Simulation summary

At the HSE06+D3 level, AlGeSe3 (R-3, #148) shows a unit cell volume (hexagonal axes) of 655.5 Å³ and a number of atoms in the cell of 30. According to MACE-MPA-0 (machine-learned potential), SnGe2SiO8 (P2/m, #10) has a unit-cell volume (12 atoms) of 119.9 Å³ and a volume per atom of 9.990 Å³.